{"formula": "Ba3Ta2O8", "sg": "R-3m", "case": "(11-20) face", "xc": "r2SCAN", "surface energy γ [J/m²]": 0.65}
{"formula": "Eu2SiS4", "sg": "P2_1/m", "xc": "r2SCAN", "net magnetic moment μ [μ_B/atom]": 2.00}
{"formula": "Hf2ZrTiSi4", "sg": "Pm", "case": "uniaxial strain ε = -1.5% along [100]", "xc": "SevenNet-0 (machine-learned potential)", "V/N [Å³/atom]": 16.7}
{"formula": "tellurite (TeO2)", "case": "self-trapped electron polaron", "xc": "r²SCAN+rVV10", "remark": "no self-trapped carrier was found", "energy gain of the trapped state over the delocalized state [eV]": 0.00}
{"formula": "Sr3B2S6", "sg": "C2/c", "case": "at 300 K", "xc": "r2SCAN", "frequency at 50% cumulative lattice thermal conductivity [cm-1]": 49, "frequency at 90% cumulative lattice thermal conductivity [cm-1]": 107}
{"formula": "Cs3HF2", "sg": "P-3m1", "xc": "HSE06", "calculated E_g (direct) [eV]": 4.64, "bandgap calculated with spin–orbit coupling (SOC) [eV]": 4.29}
{"formula": "ZrIr3/AlGaN2(000-1)", "xc": "r²SCAN with HSE06 band edges", "remark": "this method failed its lab check", "Schottky barrier height for electrons [eV]": 2.30, "Schottky barrier height for holes [eV]": 1.89}
{"formula": "NdAuAs2", "sg": "Pnma", "xc": "r2SCAN", "ΔE_f [eV atom⁻¹]": -0.87}